Computed values

cubic KY₃F₁₀
functional: r²SCAN
αe: 5.80
valence-band Fröhlich constant: 16.1
effective longitudinal optical phonon frequency: 49 meV

hexagonal zinc metatitanate
functional: r²SCAN
αe: 4.07
electron polaron binding energy Ep: 332 meV
valence-band Fröhlich constant: 2.53
hole polaron binding energy: 204 meV

RhSeF (P3m1)
functional: r2SCAN+rVV10 and r2SCAN
αe: 0.867
electron polaron binding energy Ep: 31 meV
e⁻ polaron eff. mass: 1.3 m₀
valence-band Fröhlich constant: 0.773
hole polaron binding energy: 28 meV
polaron-renormalized hole effective mass: 1.0 m₀

Cd₄Te₃S (Pmn2₁)
functional: r2SCAN+rVV10 and r2SCAN
αe: 0.360
electron polaron binding energy Ep: 8.6 meV
e⁻ polaron eff. mass: 0.11 m₀
valence-band Fröhlich constant: 0.853
hole polaron binding energy: 20 meV
effective longitudinal optical phonon frequency: 24 meV

parafransoletite (Ca₃Be₂(HPO₄)₂(PO₄)₂·4H₂O)
functional: r²SCAN
αe: 3.24
electron polaron binding energy Ep: 191 meV
e⁻ polaron eff. mass: 1.0 m₀
valence-band Fröhlich constant: 19.0
effective longitudinal optical phonon frequency: 56 meV

KDy₂Cl₇ (P2₁/c)
functional: r2SCAN+rVV10 and r2SCAN
αe: 6.49
effective longitudinal optical phonon frequency: 23 meV

InSbSe (Cm)
functional: r2SCAN+rVV10 and r2SCAN
αe: 0.348
electron polaron binding energy Ep: 5.9 meV
e⁻ polaron eff. mass: 0.19 m₀
valence-band Fröhlich constant: 0.670
hole polaron binding energy: 11 meV
polaron-renormalized hole effective mass: 0.64 m₀

PuBr3-type dysprosium(III) chloride
functional: r2SCAN+rVV10 and r2SCAN
αe: 3.45
electron polaron binding energy Ep: 105 meV
e⁻ polaron eff. mass: 2.4 m₀
valence-band Fröhlich constant: 3.94
hole polaron binding energy: 124 meV
effective longitudinal optical phonon frequency: 29 meV